Computed values

1. stannite-type copper zinc germanium selenide: HSE03 calculated energy gap 0.64 eV [observed: Cu2ZnGeSe4 (phase not stated): band gap 1.63 eV (direct)]
2. intermetallic Ti$_{2}$CrAg [P4/mmm]: r2SCAN interband ε$_{2}$ at 3 eV 16, interband ε$_{2}$ at 5 eV 6.3
3. intermetallic La$_{12}$Co$_{6}$Ni [Im$\bar{3}$]: r2SCAN saturation magnetisation μ_0M_s 0.020 T, electron spin polarisation at ε$_{F}$ 0.0 %
4. francium potassium iodide (FrK$_{3}$I$_{4}$) [P2/c]: r2SCAN+rVV10 ΔE$_{hull}$ 30 meV per atom, D$_{calc}$ 3.72 g/cm3, formation energy with SOC -1.663 eV atom⁻¹
5. intermetallic TbIrIn [P$\bar{6}$2m]: r2SCAN Tb 5d orbital occupancy per atom 2.1, normalized first moment of the occupied Tb 5d projected density of states about E$_{F}$ -2.64 eV, Ir 5d orbital occupancy per atom 8.2, normalized first moment of the occupied Ir 5d projected density of states about E$_{F}$ -2.34 eV, In 5s orbital occupancy per atom 1.1, normalized first moment of the occupied In 5s projected density of states about E$_{F}$ -6.11 eV
6. intermetallic Ag$_{2}$Al [Pnma]: r2SCAN reflectance (λ = 450 nm) 65 %, reflectance (λ = 550 nm) 66 %, reflectance (λ = 633 nm) 70 %, reflectance (λ = 650 nm) 71 %
7. Y$_{2}$Mn$_{2}$GeSiC [Cm]: r2SCAN Drude plasma frequency 1.88 eV, RMS Fermi velocity 2.25 ×10⁵ m/s, product of electrical resistivity ρ and carrier mean free path λ 33.4 ×10⁻¹⁶ Ω m², lowest Drude plasma frequency 0.92 eV, maximum plasma frequency 2.45 eV, resistivity–mean free path product along the best axis 20.2 ×10⁻¹⁶ Ω m²
8. lanthanum silver oxide (La$_{2}$Ag$_{2}$O$_{5}$) [C2/m], -3% equibiaxial strain in (100): SevenNet-l3i5 (machine-learned potential) wavenumber of the lowest-lying optical phonon at the Brillouin zone centre (negative if imaginary) 63.70 1/cm
9. rubidium manganese oxide (RbMnO$_{2}$) [P$\bar{1}$], (1 1 0) slab, Rb termination above Rb and Rb: r2SCAN+U sphere-integrated magnetic moment of the topmost manganese atoms 3.24 μB
10. intermetallic Ta$_{5}$W$_{3}$ [P4/mmm]: r2SCAN+rVV10 bulk modulus B 244 GPa
11. Ca$_{3}$Zn$_{3}$Te$_{2}$O$_{12}$ garnet, Vac$_{Zn}$ center: HSE06 (+/2+) charge transition level above the VBM 1.39 eV, (+/2+) charge transition level below the CBM 2.84 eV, (2-/-) charge transition level above the VBM 1.61 eV, (2-/-) charge transition level below the CBM 2.62 eV
12. Ca5Ge4 [C2/m]: r2SCAN interband ε$_{2}$ at 3 eV 15, interband ε$_{2}$ at 5 eV 5.9
13. BaLaFeRuO$_{6}$ [I$\bar{4}$]: r2SCAN cell volume per atom 12.6 A^3/atom
14. cerium europium phosphide (CeEuP$_{2}$) [R$\bar{3}$m]: r2SCAN+rVV10 cell volume per atom 25.1 A^3/atom
15. lanthanum cobalt aluminum oxide (La$_{2}$CoAlO$_{6}$) [R$\bar{3}$], (11$\bar{2}$0) slab, t$_{film}$ = 10.7 Å: HSE06 average distance from each atom to its closest neighbor 1.968 Å, geometric slab thickness excluding atomic radii 10.04 Å, shortest nearest-neighbor distance 1.802 Å
16. ordered ZnTe$_{0.5}$Se$_{0.5}$ [Cm], absolute temperature 300 K: r2SCAN+rVV10 third- to second-order force ratio F$_{3}$/F$_{2}$ in percent at classical thermal displacements 21, percentage contribution of four-phonon processes to the scattering of heat-carrying phonons 15, percentage of κ$_{lat}$ carried by phonon coherences 1